Calculated properties

At the HSE12 level, Al6Sn5 (#167) shows a calculated energy gap of 0.59 eV. According to DFT-r2SCAN, CoAlO3 (#148) has a formation enthalpy of -2.27 eV per atom. At the DFT (LDA) level, HfZr2S2Se4 (#156) (at 3 gigapascals) (remark: doubtful: the gap is so narrow that the bands may be crossed or inverted) shows a calculated energy gap of 0.11 eV. According to r2SCAN + spin-orbit coupling, CaSn4Se5 (Immm) (remark: The undoped crystal's own electrons and holes change the coefficient by 10 μV/K or more up to 10¹⁸ per cm³ at 300 K, up to 10¹⁹ at 600 K and up to 10¹⁹ at 900 K, and the second set's often at heavier doping and lower temperature too. Those values hang on the gap, and on giving electrons and holes the same relaxation time. r2SCAN usually makes a gap too narrow. HSE06 gives these bands a gap of 0.23 eV) has an intrinsic Seebeck coefficient at 300 K of 72 uV/K, an intrinsic Seebeck coefficient at 600 K of 49 uV/K and an intrinsic Seebeck coefficient at 900 K of 43 uV/K. According to DFT-r2SCAN, HgBeSe2 (#33) (remark: signs depend on the cell's orientation) has a piezoelectric matrix element e15 (stress-charge form) of 0.13 C/m², a piezoelectric matrix element e24 (stress-charge form) of 0.16 C/m², a piezoelectric matrix element e31 (stress-charge form) of 0.13 C/m², a piezoelectric matrix element e32 (stress-charge form) of 0.14 C/m² and a piezoelectric matrix element e33 (stress-charge form) of -0.14 C/m². According to DFT-r2SCAN, V6GaSb (#38) has a density ρ of 7.19 g cm⁻³. At the DFT-r2SCAN level, Ca3InP3 (#62) shows a convex hull distance ΔE_hull of 0.0 meV per atom, an E_coh per atom of 3.85 eV per atom and a density ρ of 3.22 g cm⁻³. Experiment gives it a density of 3.25 g/cm³ (orthorhombic, X-ray density). At the r2SCAN+rVV10 level, CsNa2TlCl6 (#146) shows a convex hull distance ΔE_hull of 52 meV per atom, an E_coh per atom of 3.03 eV per atom, a density ρ of 3.51 g cm⁻³ and a formation enthalpy with spin-orbit coupling of -1.692 eV per atom. According to DFT-HSE06, LiYAg2P2 (P-3m1) has a formation enthalpy of -0.75 eV per atom. At the HSE06 + spin-orbit coupling level, electrons in AgAlSnSe4 (I-4) shows a peak relaxation-time-normalized power factor at 300 K with S at least 100 μV K⁻¹ in absolute value of 1.9 ×10¹⁰ W/(m K² s), a peak relaxation-time-normalized power factor at 600 K with S at least 100 μV K⁻¹ in absolute value of 5.2 ×10¹⁰ W/(m K² s) and a peak relaxation-time-normalized power factor at 900 K with S at least 100 μV K⁻¹ in absolute value of 20 ×10¹⁰ W/(m K² s). At the r2SCAN+U shifted to the HSE06 gap level, MgUF6 (#225) shows a direct absorption onset at α = 10 μm⁻¹ of 6.96 eV, a linear absorption coefficient (direct transitions, 589 nm) of 0.00 per μm and an ideal PCE at 0.5 μm absorber thickness (direct transitions only) of 0.1 %. According to r2SCAN + spin-orbit coupling, Bi2InS4F (#12) has a S (undoped, highest-σ direction, 900 K) of -291 uV/K, an undoped Seebeck coefficient along the second-best conducting direction at 900 K of -96 uV/K and an intrinsic S at T = 900 K along the principal axis with the smallest σ of 54 uV/K.